First-principles data

crystal & method & POP share of the total electron scattering rate at 600 K (pure crystal) [%] & n-type power factor anisotropy at 600 K (AMSET, best-axis peak over worst-axis value at the same doping) & peak n-type thermoelectric power factor S²σ at 600 K along the most favorable axis, from AMSET [μW/(cm K²)] & σ (AMSET, n$_{e}$ = 10¹⁹ cm⁻³, T = 600 K) [S/cm] & μ$_{e}$ (n = 10¹⁹ cm⁻³, 600 K, AMSET) [cm²/(V s)] \\
\hline
CdTe & AMSET without the carriers' screening of phonons (r2SCAN's bands fitted to HSE06's, with spin-orbit coupling) & 96 & 1.0 & 4.4 & 271 & 169 \\